Calculated properties

## La6FeAu2 [#14]
r2SCAN results
distance to the convex hull: 100 meV/atom
energy of cohesion: 4.22 eV atom⁻¹
electronic density of states at the Fermi level N(EF): 1.03 per eV per atom
bare electronic specific heat coefficient γ: 21.87 mJ/(mol K²)
theoretical density: 7.58 g/cm3
formation energy per atom including spin-orbit coupling: -0.335 eV atom⁻¹